Calculated properties

Within PET-OMAD-S (machine-learned potential), Pt2Bi3P (P21) is found to have a unit-cell volume of 272.3 Å³ and a number of atoms in the cell of 12.
PtVTi2 (Ama2, No. 40) was studied in MACE-MPA-0 (machine-learned potential), where its unit-cell volume equals 244.9 Å³, its number of formula units Z equals 4 and its volume per atom equals 15.31 Å³.
BiCaBaPO6 (R3, No. 146) was studied in MACE-MPA-0+D3(BJ) (machine-learned potential), where its unit-cell volume (hexagonal axes, Z = 3) equals 393.9 Å³.
CsAgO (I4/mmm) was studied in r2SCAN, where its unit-cell volume (24 atoms) equals 651.6 Å³.
Within r2SCAN, Pd9Zr2Tm (P4/mmm, No. 123) is found to have a unit-cell volume (Z = 1) of 193.9 Å³.
ScSmGe (I4/mmm, No. 139) was studied in MACE-MPA-0 (machine-learned potential), where its unit-cell volume equals 291.0 Å³ and its number of atoms in the cell equals 12.
IrFeTi2 (P4/mmm, No. 123) was studied in r2SCAN, where its unit-cell volume (Z = 1) equals 56.28 Å³ and its volume per atom equals 14.07 Å³.
VNaF4 (I4_1md, No. 109) was studied in r²SCAN+rVV10, where its unit-cell volume (Z = 4) equals 296.6 Å³ and its volume per atom equals 12.36 Å³.